Simulation summary

Formula & Symmetry & Functional & Remark & Result \\
\hline
Co₈OsO₃₂S₇ & Pm & r2SCAN+U & the magnetic order is undecided & total magnetic moment 10.00 μB per formula unit \\
SnRb₂O₃ & Cmcm & HSE06 & - & magnetic moment 0.00 μB per formula unit \\